DFT results

zinc tin selenide (Zn₂SnSe₄) [I4̄2m, tetragonal]; HSE06 hybrid DFT; volume of the unit cell (14 atoms) 367.5 Å³; volume per atom 26.25 Å³
MnTe [R-3m]; GGA-PBEsol; volume of the unit cell (hexagonal axes) 136.1 Å³; number of formula units Z 3; volume per atom 22.68 Å³
hexagonal YAlO3 [P63/mmc]; vdW-DF2; volume of the unit cell 124.6 Å³; number of atoms in the cell 10
TaV2B6 [R-3m]; rev-vdW-DF2; volume of the unit cell (hexagonal axes, 27 atoms) 224.3 Å³
La5Ga2As [I4/mcm]; r2SCAN meta-GGA; volume of the unit cell 926.4 Å³; number of atoms in the cell 32
Mg(BF4)2 [C2/c]; r2SCAN+rVV10; volume of the unit cell 513.5 Å³; number of atoms in the cell 44; volume per atom 11.67 Å³
vacancy-ordered double perovskite Rb₂TeBr₆; PET-OMat-S (machine-learned potential); volume of the unit cell (Z = 4) 1378 Å³; volume per atom 38.28 Å³
neodymium manganese gallium oxide (Nd₂MnGaO₆) [P2₁/c, monoclinic]; r2SCAN meta-GGA; volume of the unit cell 235.2 Å³; number of formula units Z 2